Simulation summary

Formula & Symmetry & Theory & Energy separation between the two highest valence bands [eV] \\
\hline
AcMgGeBr & R-3m, No. 166 & r2SCAN+rVV10 & 0.00 \\
RbV2IO8 & C2/m, No. 12 & r²SCAN & 1.19 \\
CsMgZn3P3 & Pmm2, No. 25 & r²SCAN & 0.00 \\
CsK3Ag2As2 & Pm, No. 6 & r2SCAN+rVV10 & 0.10 \\
Tl2TbYS4 & P2/m, No. 10 & r2SCAN+rVV10 & 0.80 \\
Li2Sr4Cd3P6 & Cmcm, No. 63 & r²SCAN & 0.00 \\
Fr2HoAgBr6 & Fm-3m, No. 225 & r2SCAN+rVV10 & 0.00 \\
AgCdTeBr & R3m & r2SCAN+rVV10 & 0.00 \\